First-principles data

alpha-ThSi2-type LaSi2 | DFT (r2SCAN) | magnetic moment per formula unit 0.00 μB
Co3 Y2 (Immm) | DFT-PBE | magnetic moment per formula unit 0.00 μB
O6 Sr2 Ta1 W1 (I4/m) | DFT (r2SCAN) | magnetic moment per formula unit 0.00 μB
Al1 In1 O5 Si1 (Pnma) | DFT (r2SCAN) | magnetic moment per formula unit 0.00 μB
Si8 Ta1 W3 (P4/mmm) | DFT (r2SCAN) | magnetic moment per formula unit 0.00 μB
Gd1 Na1 O6 Ti2 (Pmn21) | r2SCAN+U (remark: the magnetic order is undecided) | magnetic moment per formula unit 7.0 μB
UNi2Ge2 (I4/mmm) | DFT (LDA) | magnetic moment per formula unit 0.00 μB
Ag1 Cr4 Na1 O8 (Pmmn) | PBE+U (remark: another spin order may be lower) | magnetic moment per formula unit 10.00 μB
As3 In1 Tl6 (P21/m) | r2SCAN+rVV10 | magnetic moment per formula unit 0.00 μB
Co1 Mn2 Ni12 Pd1 (I4/mmm) | DFT-PBE (remark: another spin order may be lower) | magnetic moment per formula unit 15.92 μB
Ge6 Ir2 Pt2 S7 (Cmc21) | DFT (r2SCAN) | magnetic moment per formula unit 0.00 μB
ZrMoS3Te (P3m1) | LDA (VWN) | magnetic moment per formula unit 0.00 μB
As16 C1 P16 Si15 Zn16 (C2) | r2SCANh | magnetic moment per formula unit 0.00 μB
Fe3 Mg1 O8 Si2 (C2/m) | PBE+U | magnetic moment per formula unit 0.00 μB
Br1 Cl4 K5 (R-3m) | DFT (r2SCAN) | magnetic moment per formula unit 0.00 μB
Ba1 Nb7 O9 (P4/mmm) | DFT (r2SCAN) | magnetic moment per formula unit 0.00 μB
La2 O7 Sr1 Ti2 (I4/mmm) | DFT (r2SCAN) (remark: the magnetic order is undecided) | magnetic moment per formula unit 0.00 μB
MgZr2H6 (P-3m1) | DFT (r2SCAN) | magnetic moment per formula unit 0.00 μB
AlTaO4 (P2/c) | DFT (r2SCAN) | magnetic moment per formula unit 0.00 μB
Ag1 Co1 Ni6 (P2/m) | DFT (r2SCAN) (remark: another spin order may be lower) | magnetic moment per formula unit 6.19 μB
O10 Ti5 V1 (Amm2) | DFT (LDA) (remark: another spin order may be lower) | magnetic moment per formula unit 1.73 μB
Zr2TaRuO8 (Imm2) | DFT-PBEsol (remark: another spin order may be lower) | magnetic moment per formula unit 1.00 μB
Au1 In3 P2 Te2 (P-4m2) | r2SCAN+rVV10 | magnetic moment per formula unit 0.00 μB
Ga1 O9 Sr3 Ti2 (P-3m1) | DFT (r2SCAN) | magnetic moment per formula unit 0.97 μB